Computed values

YCo2Zn4 (#139) by r2SCAN meta-GGA => average QTAIM charge of Y 1.63 e, average QTAIM charge of Co -0.16 e, average QTAIM charge of Zn -0.33 e
Co2Ni3Pt3 (#71) by r2SCAN meta-GGA => average QTAIM charge of Co 0.41 e, average QTAIM charge of Ni 0.30 e, average QTAIM charge of Pt -0.57 e
Ba2Pd4PtSb3 (P-4m2) by r2SCAN meta-GGA => average QTAIM charge of Ba 1.31 e, average QTAIM charge of Pd -0.50 e, average QTAIM charge of Pt -0.64 e, average QTAIM charge of Sb 0.01 e
C10H12CuN4O6S2 (#2) by r2SCAN+rVV10 => average QTAIM charge of Cu 1.18 e, average QTAIM charge of C 0.70 e, average QTAIM charge of O -1.23 e, average QTAIM charge of N -1.31 e, average QTAIM charge of H 0.32 e, average QTAIM charge of S 0.29 e
Y2Co2Cu (#15) by r2SCAN meta-GGA => average QTAIM charge of Y 1.49 e, average QTAIM charge of Co -1.04 e, average QTAIM charge of Cu -0.89 e
Ti3Mo3Ga2 (R32) by r2SCAN meta-GGA => average QTAIM charge of Ti 1.15 e, average QTAIM charge of Mo -0.55 e, average QTAIM charge of Ga -0.90 e
Nb6FeCo (#200) by r2SCAN meta-GGA => average QTAIM charge of Nb 0.36 e, average QTAIM charge of Fe -0.94 e, average QTAIM charge of Co -1.20 e
C12H8B2Br2O2 (#14) by r2SCAN+rVV10 => average QTAIM charge of C -0.25 e, average QTAIM charge of H 0.20 e, average QTAIM charge of B 2.18 e, average QTAIM charge of O -1.40 e, average QTAIM charge of Br -0.11 e
C17H16O3 (#2) by r2SCAN+rVV10 => average QTAIM charge of C 0.15 e, average QTAIM charge of H 0.06 e, average QTAIM charge of O -1.17 e
LaYSb2O8 (#82) by r2SCAN meta-GGA => average QTAIM charge of La 2.25 e, average QTAIM charge of Y 2.33 e, average QTAIM charge of Sb 2.93 e, average QTAIM charge of O -1.31 e
KH2PO4 (#43) by r2SCAN meta-GGA => average QTAIM charge of K 0.90 e, average QTAIM charge of H 0.67 e, average QTAIM charge of P 3.86 e, average QTAIM charge of O -1.52 e
La2Cu3Zn4Ga (#115) by r2SCAN meta-GGA => average QTAIM charge of La 1.51 e, average QTAIM charge of Cu -0.54 e, average QTAIM charge of Zn -0.25 e, average QTAIM charge of Ga -0.39 e
Sr5Pt4 (#62) by r2SCAN meta-GGA => average QTAIM charge of Sr 1.32 e, average QTAIM charge of Pt -1.66 e
cubic Laves phase TmPt2 by r2SCAN meta-GGA => average QTAIM charge of Tm 1.69 e, average QTAIM charge of Pt -0.85 e
Pt4InB (#15) by r2SCAN meta-GGA => average QTAIM charge of Pt -0.37 e, average QTAIM charge of In 1.00 e, average QTAIM charge of B 0.47 e
Cs3NdCl6 (#57) by r2SCAN+rVV10 => average QTAIM charge of Cs 0.87 e, average QTAIM charge of Nd 2.14 e, average QTAIM charge of Cl -0.79 e
Sr2Rh4BiSb3 (#115) by r2SCAN meta-GGA => average QTAIM charge of Sr 1.42 e, average QTAIM charge of Rh -0.75 e, average QTAIM charge of Bi 0.16 e, average QTAIM charge of Sb 0.00 e
PdPt2Ga2 (#12) by r2SCAN meta-GGA => average QTAIM charge of Pd -0.20 e, average QTAIM charge of Pt -0.74 e, average QTAIM charge of Ga 0.84 e
RaThN2 (#194) by r2SCAN meta-GGA => average QTAIM charge of Ra 1.33 e, average QTAIM charge of Th 2.36 e, average QTAIM charge of N -1.85 e
Li4Zn(PO4)2 (#14) by r2SCAN meta-GGA => average QTAIM charge of Li 0.90 e, average QTAIM charge of Zn 1.38 e, average QTAIM charge of P 3.87 e, average QTAIM charge of O -1.59 e
C13H9NO5 (#2) by r2SCAN+rVV10 => average QTAIM charge of C 0.49 e, average QTAIM charge of H 0.09 e, average QTAIM charge of O -1.19 e, average QTAIM charge of N -1.29 e
GeWO4 (#15) by r2SCAN+U => average QTAIM charge of Ge 1.50 e, average QTAIM charge of W 3.11 e, average QTAIM charge of O -1.15 e
Zr2MoNi (P4/mmm) by r2SCAN meta-GGA => average QTAIM charge of Zr 1.21 e, average QTAIM charge of Mo -1.15 e, average QTAIM charge of Ni -1.26 e
Cs2PbCl2F2 (#139) by r2SCAN+rVV10 => average QTAIM charge of Cs 0.87 e, average QTAIM charge of Pb 1.47 e, average QTAIM charge of Cl -0.78 e, average QTAIM charge of F -0.83 e